Calculated properties

[r2SCAN+rVV10] LISe (Pna2_1): phonon contribution to the Helmholtz free energy (T = 50 K) = 33 meV per atom, phonon contribution to the Helmholtz free energy (T = 100 K) = 27 meV per atom, phonon contribution to the Helmholtz free energy (T = 200 K) = 6 meV per atom, phonon contribution to the Helmholtz free energy (T = 298 K) = -25 meV per atom, phonon contribution to the Helmholtz free energy (T = 600 K) = -165 meV per atom, phonon contribution to the Helmholtz free energy (T = 1000 K) = -408 meV per atom
[DFT-HSE06] PbNb(PO4)2 (C2/m): largest magnitude of the magnetisation integrated over one Nb-centred atomic sphere = 0.47 μB
[r2SCAN, against HSE06's band edges] MgP2 (Pna2_1), W_P center: donor CTL below the CB minimum = 1.22 eV, acceptor charge transition level referenced to the VBM = 1.37 eV, deepest defect level measured from the nearest band edge = 0.82 eV
[r2SCAN shifted to the HSE06 gap] YAuOTe (Cmme): a-axis refractive index at 589 nm = 3.87, refractive index at 589 nm for light polarized along b = 3.49, index of refraction along c at a wavelength of 589 nm = 3.43